Calculated properties

compound; space group; method; result
CsHTe; I4/m; r2SCAN+rVV10 with the gap of HSE06, with independent particles; "thin-film extinction coefficient (k) at λ = 193 nm 0.98; 193 nm refractive index (RI) of the film 1.74"
Ba2PdGa7; P-4m2; r2SCAN, with independent particles; "thin-film extinction coefficient (k) at λ = 193 nm 1.97; 193 nm refractive index (RI) of the film 0.84"
rhombohedral In3SnO6 (indium tin oxide); R-3; r2SCAN, with independent particles; "thin-film extinction coefficient (k) at λ = 193 nm 0.75; 193 nm refractive index (RI) of the film 2.18; layer thickness d (OD = 3, λ = 193 nm) 139 nm"